Within DFT-r2SCAN, LaPd2Ge2 in I4/mmm is found to have a phonon free energy at 50 K of 22 meV/atom, a phonon free energy at 100 K of 16 meV/atom, a phonon free energy at 200 K of -9 meV/atom, a phonon free energy at 298 K of -46 meV/atom, a phonon free energy at 600 K of -204 meV/atom and a phonon free energy at 1000 K of -472 meV/atom.
BaCa2AgF8 in P-1 was studied in DFT-r2SCAN, where its phonon free energy at 50 K equals 41 meV/atom, its phonon free energy at 100 K equals 38 meV/atom, its phonon free energy at 200 K equals 23 meV/atom, its phonon free energy at 298 K equals -1 meV/atom, its phonon free energy at 600 K equals -118 meV/atom and its phonon free energy at 1000 K equals -330 meV/atom.